First-principles data

formula	symmetry	method	remark	result
Zn2LuSbO6	C2/m	MACE-MPA-0 (machine-learned potential)	-	unit cell volume (20 atoms) 240.0 Å³
CsNpTaO6	Imma	r2SCAN+U	-	unit cell volume (36 atoms) 619.9 Å³; volume per atom 17.22 Å³
PdHf$_3$	P4/mmm, #123	GGA-PBEsol	-	unit cell volume 77.52 Å³; number of atoms in the cell 4; volume per atom 19.38 Å³
BiSb$_3$Se$_2$Te$_4$	Pm, #6	HSE06+D3	-	unit cell volume 309.7 Å³; number of atoms in the cell 10; volume per atom 30.97 Å³
Sb2TeO6	Cmce	MACE-MPA-0+D3(BJ) (machine-learned potential)	-	unit cell volume 500.1 Å³; number of atoms in the cell 36
As$_2$SeS$_2$O$_2$	C2/c, #15	rev-vdW-DF2	-	unit cell volume 524.2 Å³; number of atoms in the cell 28; volume per atom 18.72 Å³
Hf3V3Nb2Co4	I4/mmm	GGA-PBEsol	-	unit cell volume 351.2 Å³; number of formula units Z 2; volume per atom 14.63 Å³
Ti$_2$CrTe$_4$	C2/m, #12	GGA-PBE	-	unit cell volume 338.5 Å³; number of formula units Z 2; volume per atom 24.18 Å³
SnPbSeTe	R3m, #160	PET-MAD-S 1.6 (machine-learned potential)	-	unit cell volume (hexagonal axes, Z = 3) 376.0 Å³
MoY$_2$Ba$_3$O$_9$	P-3m1, #164	PET-OMat-S (machine-learned potential)	-	unit cell volume (Z = 1) 238.2 Å³
ilmenite TiFeO3	R-3	HISS	-	unit cell volume (hexagonal axes) 311.8 Å³; number of atoms in the cell 30
Cu$_2$Na$_2$SeS	P-6m2, #187	r²SCAN	-	unit cell volume 112.9 Å³; number of formula units Z 1
ordered Hg$_{0.5}$Cd$_{0.5}$Te	P-4m2, #115	Stillinger-Weber (force field)	-	unit cell volume 135.3 Å³; number of atoms in the cell 4; volume per atom 33.84 Å³
Al	I4/mmm	GGA-PBEsol	doubtful	unit cell volume 73.04 Å³; number of atoms in the cell 4
AlZn$_2$Cu	I4/mmm, #139	r2SCAN+D4	-	unit cell volume (Z = 2) 107.9 Å³; volume per atom 13.49 Å³
Nb3GaN	Cmcm	HSEsol	-	unit cell volume 281.3 Å³; number of atoms in the cell 20
MgLi$_2$SbH	R3m, #160	r²SCAN	-	unit cell volume (hexagonal axes, 15 atoms) 303.9 Å³; volume per atom 20.26 Å³
Pt$_3$UB	P4mm, #99	r²SCAN	-	unit cell volume 80.65 Å³; number of formula units Z 1
HfYGe$_2$N$_5$	P2$_1$/m, #11	r²SCAN	-	unit cell volume (Z = 8) 865.4 Å³
Al$_2$ZnY$_3$	P4/mmm, #123	r²SCAN	-	unit cell volume (6 atoms) 139.1 Å³
In$_2$Rh$_4$Nb$_3$Ta	Amm2, #38	GGA-PBEsol	-	unit cell volume 330.7 Å³; number of formula units Z 2
Sc12C5N	C2/m	r²SCAN	-	unit cell volume (Z = 2) 631.1 Å³; volume per atom 17.53 Å³
VTa$_2$NbC$_4$	P4/mmm, #123	MACE-MPA-0 (machine-learned potential)	-	unit cell volume 86.08 Å³; number of atoms in the cell 8
defect chalcopyrite CdGa2Se4	I-4	r2SCAN+rVV10	-	unit cell volume 357.1 Å³; number of atoms in the cell 14